Simulation summary

C₄H₈Br₂CdO₄Pb₂ (space group P1̄) / r²SCAN+rVV10 / ΔE_hull 157 meV/atom / cohesive energy of the solid 4.04 eV per atom / ρ_calc 4.67 g/cm3 / formation energy per atom including spin-orbit coupling -0.616 eV per atom
glassy C₆₄Si₃₆ (mass density 2.861 g cm⁻³) / r²SCAN+rVV10 (remark: a learned potential made the glass) / harmonic specific heat at 100 K 0.150 J/(g K) / harmonic specific heat at 150 K 0.312 J/(g K) / harmonic specific heat at 200 K 0.472 J/(g K) / harmonic specific heat at 250 K 0.616 J/(g K) / harmonic specific heat at 300 K 0.738 J/(g K) / harmonic specific heat at 400 K 0.924 J/(g K)
MnI₂·2H₂O (space group C2/m) / r²SCAN+U+rVV10 / splitting between the top valence band and the next same-spin band 0.53 eV
ordered In₀.₆Al₀.₄N (space group Imm2) / sX-LDA / theoretical bandgap energy 1.39 eV; vs measured: In0.6Al0.4N (alloy, P63mc): optical gap = 2.3 eV (film, 298 K, apparent gap, high residual carrier concentration, optical transmittance)
La3AgGeS7 (space group P63), at 300 K / r2SCAN meta-GGA / cutoff frequency for 50% of the phonon heat transport in 100 nm grains 49 1/cm / cutoff frequency for 90% of the phonon heat transport in 100 nm grains 100 1/cm
PbAs2O6 (space group P-31m), interstitial Pb / r²SCAN with HSE06 band edges (remark: further charges may be stable) / number of unpaired electrons in the +2 charge state 0.00 / number of unpaired electrons in the +1 charge state 1
NiCu₂Al (space group I4/mmm), (100) surface, 5.3-Å-thick slab / AM05 / theoretical bandgap energy 0.00 eV
MgFeCr₄O₈ (space group F4̄3m) / r²SCAN+U / bulk modulus B 190 GPa